r2SCAN gives K3CaMgSbO6 in C2 a volume of the conventional unit cell (Z = 2) of 337.7 Å³.
rVV10 gives iridium(IV) sulfide in Pnma a volume of the conventional unit cell of 422.4 Å³, a number of formula units Z of 8 and a volume per atom of 17.60 Å³.
MACE-MPA-0 (machine-learned potential) predicts that Ge1 Sb1 Sc1 Se4 in I-4m2 has a volume of the conventional unit cell of 353.6 Å³ and a number of atoms in the cell of 14.
B3LYP gives double perovskite barium yttrium tantalate in Fm-3m a volume of the conventional unit cell (Z = 4) of 619.2 Å³.
PBEsol gives ordered Ge0.25Si0.75O2 in Pmm2 a volume of the conventional unit cell of 197.7 Å³ and a number of atoms in the cell of 24.
PET-OMAD-S (machine-learned potential) predicts that As2 Cs3 Cu2 Rb1 in Pm has a volume of the conventional unit cell (8 atoms) of 260.7 Å³ and a volume per atom of 32.59 Å³.
MACE-MPA-0 (machine-learned potential) predicts that Al1 N2 V1 in P-4m2 has a volume of the conventional unit cell of 44.09 Å³ and a number of atoms in the cell of 4.
HSE06 predicts that Na1 O5 P1 Tc1 in P321 has a volume of the conventional unit cell of 209.8 Å³, a number of atoms in the cell of 16 and a volume per atom of 13.11 Å³.
PET-OMAD-S (machine-learned potential) predicts that Ge1 Rh6 Sn2 Ti3 in Immm has a volume of the conventional unit cell of 354.7 Å³ and a number of formula units Z of 2.
r2SCAN predicts that B2 Pt2 Y1 in Fddd has a volume of the conventional unit cell of 606.9 Å³, a number of atoms in the cell of 40 and a volume per atom of 15.17 Å³.
r2SCAN+rVV10 predicts that Se5 Sn2 Sr3 in P-1 has a volume of the conventional unit cell (10 atoms) of 296.6 Å³.
PBEsol predicts that β-cristobalite silicon dioxide in I-42d has a volume of the conventional unit cell of 181.6 Å³ and a number of formula units Z of 4.
PBEsol gives BaAu2O2 in I41/amd a volume of the conventional unit cell (Z = 4) of 370.7 Å³.
SevenNet-0 (machine-learned potential) gives C2 Nb1 V1 in P4/mmm a volume of the conventional unit cell of 41.18 Å³ and a number of atoms in the cell of 4.
r2SCAN+rVV10 predicts that marshite (cuprous iodide) has a volume of the conventional unit cell (Z = 4) of 214.6 Å³.
SevenNet-0 (machine-learned potential) predicts that Mg2PdAl in P4/mmm has a volume of the conventional unit cell (4 atoms) of 68.06 Å³ and a volume per atom of 17.01 Å³.
r2SCAN predicts that Ag3 Ti1 in P4/nmm has a volume of the conventional unit cell (8 atoms) of 137.7 Å³.
PET-OMAD-S (machine-learned potential) gives lanthanum nickel carbide in Amm2 a volume of the conventional unit cell (8 atoms) of 108.5 Å³.
r2SCAN gives Co1 S5 Sb2 Sr1 in P2_1/c a volume of the conventional unit cell (Z = 4) of 879.5 Å³ and a volume per atom of 24.43 Å³.
LDA gives Tl3PoF in Pm-3m a volume of the conventional unit cell (Z = 1) of 135.7 Å³.
r2SCAN+rVV10 predicts that P1 Rb1 S4 Sr1 in P2_1/m has a volume of the conventional unit cell of 371.6 Å³, a number of formula units Z of 2 and a volume per atom of 26.54 Å³.
vdW-DF predicts that CuAl2-type In2Cu has a volume of the conventional unit cell of 269.8 Å³ and a number of atoms in the cell of 12.
r2SCAN gives Zr2AuGa2 in C2/m a volume of the conventional unit cell of 374.2 Å³ and a number of atoms in the cell of 20.
r2SCAN+rVV10 predicts that Cl8 Li3 Mg1 Tl3 in R-3m has a volume of the conventional unit cell (hexagonal axes) of 1075 Å³, a number of atoms in the cell of 45 and a volume per atom of 23.88 Å³.